DFT results

Cs<sub>3</sub>Sc<sub>2</sub>Cl<sub>9</sub> (space group R-3c) by r²SCAN+rVV10 → average phonon frequency of the Cs atoms 54 cm⁻¹, average phonon frequency of the Sc atoms 236 cm⁻¹, average phonon frequency of the Cl atoms 158 cm⁻¹
Cu<sub>3</sub>Si (space group Pm-3m) by r2SCAN → average phonon frequency of the Cu atoms 162 cm⁻¹, average phonon frequency of the Si atoms 253 cm⁻¹
Bi<sub>10</sub>Mo<sub>3</sub>O<sub>24</sub> (space group C2) by r2SCAN → average phonon frequency of the Bi atoms 104 cm⁻¹, average phonon frequency of the Mo atoms 279 cm⁻¹, average phonon frequency of the O atoms 382 cm⁻¹
ZrCuGe<sub>2</sub> (space group P4/nmm) by r2SCAN → average phonon frequency of the Zr atoms 169 cm⁻¹, average phonon frequency of the Cu atoms 158 cm⁻¹, average phonon frequency of the Ge atoms 167 cm⁻¹
LaNiO<sub>2</sub>(O<sub>2</sub>) (space group P-1) by r²SCAN+U → average phonon frequency of the La atoms 124 cm⁻¹, average phonon frequency of the Ni atoms 294 cm⁻¹, average phonon frequency of the O atoms 422 cm⁻¹
BaBiF<sub>7</sub> (space group Pa-3) by r2SCAN → average phonon frequency of the Ba atoms 89 cm⁻¹, average phonon frequency of the Bi atoms 163 cm⁻¹, average phonon frequency of the F atoms 292 cm⁻¹
Cs<sub>3</sub>(NH<sub>3</sub>)<sub>4</sub>F<sub>3</sub> (space group I-43d) by r2SCAN → average phonon frequency of the Cs atoms 56 cm⁻¹, average phonon frequency of the N atoms 463 cm⁻¹, average phonon frequency of the H atoms 1732 cm⁻¹, average phonon frequency of the F atoms 165 cm⁻¹
Gd<sub>3</sub>ScO<sub>6</sub> (space group R-3) by r2SCAN → average phonon frequency of the Gd atoms 145 cm⁻¹, average phonon frequency of the Sc atoms 283 cm⁻¹, average phonon frequency of the O atoms 394 cm⁻¹
Mn<sub>2</sub>WSe<sub>4</sub> (space group P1) by r2SCAN → phonon band center 161 cm⁻¹, Debye temperature θ<sub>D</sub> from the average phonon frequency 308 K, largest gap in the phonon spectrum 13 cm⁻¹, phonon zero-point energy E<sub>ZP</sub> 29.9 meV per atom, constant-volume specific heat capacity at 298 K 0.270 kJ/(kg K)
Mn(AsF<sub>6</sub>)<sub>2</sub> (space group I-42d) by r²SCAN+U → average phonon frequency of the Mn atoms 176 cm⁻¹, average phonon frequency of the As atoms 347 cm⁻¹, average phonon frequency of the F atoms 350 cm⁻¹
CuScS<sub>2</sub> (space group Pnma) by r2SCAN → average phonon frequency of the Cu atoms 112 cm⁻¹, average phonon frequency of the Sc atoms 200 cm⁻¹, average phonon frequency of the S atoms 253 cm⁻¹
spinel Dy<sub>2</sub>CdS<sub>4</sub> by r²SCAN+rVV10 → average phonon frequency of the Dy atoms 107 cm⁻¹, average phonon frequency of the Cd atoms 99 cm⁻¹, average phonon frequency of the S atoms 237 cm⁻¹
SrCa<sub>2</sub>WN<sub>4</sub> (space group Pmn2<sub>1</sub>) by r2SCAN → average phonon frequency of the Sr atoms 138 cm⁻¹, average phonon frequency of the Ca atoms 225 cm⁻¹, average phonon frequency of the W atoms 192 cm⁻¹, average phonon frequency of the N atoms 492 cm⁻¹
CaMn<sub>2</sub>Sb<sub>2</sub> (space group P-3m1) by r²SCAN+rVV10 → average phonon frequency of the Ca atoms 154 cm⁻¹, average phonon frequency of the Mn atoms 153 cm⁻¹, average phonon frequency of the Sb atoms 115 cm⁻¹
BiAsSe (space group Pnma) by r²SCAN+rVV10 → phonon band center 117 cm⁻¹, Debye temperature θ<sub>D</sub> from the average phonon frequency 224 K, largest gap in the phonon spectrum 7 cm⁻¹, phonon zero-point energy E<sub>ZP</sub> 21.7 meV per atom, constant-volume specific heat capacity at 298 K 0.200 kJ/(kg K)
NbPtGa (space group F-43m) by r2SCAN → average phonon frequency of the Nb atoms 205 cm⁻¹, average phonon frequency of the Pt atoms 136 cm⁻¹, average phonon frequency of the Ga atoms 176 cm⁻¹
Sr2EuRuO6 (space group P21/c) by r2SCAN → average phonon frequency of the Sr atoms 125 cm⁻¹, average phonon frequency of the Eu atoms 149 cm⁻¹, average phonon frequency of the Ru atoms 263 cm⁻¹, average phonon frequency of the O atoms 376 cm⁻¹
gamma-Zn3(PO4)2 (space group P21/c) by r2SCAN → average phonon frequency of the Zn atoms 174 cm⁻¹, average phonon frequency of the P atoms 642 cm⁻¹, average phonon frequency of the O atoms 512 cm⁻¹
Mg<sub>2</sub>InSbN<sub>4</sub> (space group Pmn2<sub>1</sub>) by r2SCAN → average phonon frequency of the Mg atoms 329 cm⁻¹, average phonon frequency of the In atoms 158 cm⁻¹, average phonon frequency of the Sb atoms 210 cm⁻¹, average phonon frequency of the N atoms 525 cm⁻¹
As<sub>2</sub>TeSe<sub>2</sub> (space group C2/m) by r²SCAN+rVV10 → average phonon frequency of the As atoms 139 cm⁻¹, average phonon frequency of the Te atoms 97 cm⁻¹, average phonon frequency of the Se atoms 129 cm⁻¹
wurtz-stannite AgCd<sub>2</sub>GaSe<sub>4</sub> by r²SCAN+rVV10 → average phonon frequency of the Ag atoms 73 cm⁻¹, average phonon frequency of the Cd atoms 99 cm⁻¹, average phonon frequency of the Ga atoms 177 cm⁻¹, average phonon frequency of the Se atoms 152 cm⁻¹
Nb<sub>7</sub>Ru<sub>6</sub>B<sub>8</sub> (space group P6/m) by r2SCAN → average phonon frequency of the Nb atoms 218 cm⁻¹, average phonon frequency of the Ru atoms 194 cm⁻¹, average phonon frequency of the B atoms 543 cm⁻¹
SrCaTeSe (space group R3m) by r²SCAN+rVV10 → average phonon frequency of the Sr atoms 115 cm⁻¹, average phonon frequency of the Ca atoms 162 cm⁻¹, average phonon frequency of the Te atoms 97 cm⁻¹, average phonon frequency of the Se atoms 119 cm⁻¹
CuAu2PS4 (space group P1) by r2SCAN → average phonon frequency of the Cu atoms 103 cm⁻¹, average phonon frequency of the Au atoms 71 cm⁻¹, average phonon frequency of the P atoms 370 cm⁻¹, average phonon frequency of the S atoms 267 cm⁻¹
Cr<sub>2</sub>(PO<sub>4</sub>)I (space group P2<sub>1</sub>/c) by r²SCAN+U → average phonon frequency of the Cr atoms 212 cm⁻¹, average phonon frequency of the P atoms 643 cm⁻¹, average phonon frequency of the O atoms 521 cm⁻¹, average phonon frequency of the I atoms 83 cm⁻¹
Tl(IO3)3 (space group R-3) by r²SCAN+rVV10 → average phonon frequency of the Tl atoms 103 cm⁻¹, average phonon frequency of the I atoms 189 cm⁻¹, average phonon frequency of the O atoms 405 cm⁻¹
oxammite ((NH<sub>4</sub>)<sub>2</sub>C<sub>2</sub>O<sub>4</sub>·H<sub>2</sub>O) by r²SCAN+rVV10 → average phonon frequency of the C atoms 952 cm⁻¹, average phonon frequency of the H atoms 1734 cm⁻¹, average phonon frequency of the O atoms 456 cm⁻¹, average phonon frequency of the N atoms 628 cm⁻¹
Pd2CrO6 (space group P-1) by r²SCAN+rVV10 → average phonon frequency of the Pd atoms 264 cm⁻¹, average phonon frequency of the Cr atoms 262 cm⁻¹, average phonon frequency of the O atoms 472 cm⁻¹
γ-Li<sub>2</sub>BeSiO<sub>4</sub> by r2SCAN → average phonon frequency of the Li atoms 426 cm⁻¹, average phonon frequency of the Be atoms 661 cm⁻¹, average phonon frequency of the Si atoms 599 cm⁻¹, average phonon frequency of the O atoms 519 cm⁻¹
Ba<sub>2</sub>CaC<sub>6</sub>O<sub>6</sub>N<sub>6</sub> (space group R-3) by r2SCAN → average phonon frequency of the Ba atoms 94 cm⁻¹, average phonon frequency of the Ca atoms 218 cm⁻¹, average phonon frequency of the C atoms 981 cm⁻¹, average phonon frequency of the O atoms 508 cm⁻¹, average phonon frequency of the N atoms 705 cm⁻¹
kesterite ZnAg2GeS4 by r2SCAN → average phonon frequency of the Ag atoms 68 cm⁻¹, average phonon frequency of the Zn atoms 142 cm⁻¹, average phonon frequency of the Ge atoms 206 cm⁻¹, average phonon frequency of the S atoms 259 cm⁻¹
triclinic MnC4H4O4·4H2O (space group P-1) by r²SCAN+U+rVV10 → average phonon frequency of the Mn atoms 181 cm⁻¹, average phonon frequency of the H atoms 1676 cm⁻¹, average phonon frequency of the C atoms 902 cm⁻¹, average phonon frequency of the O atoms 438 cm⁻¹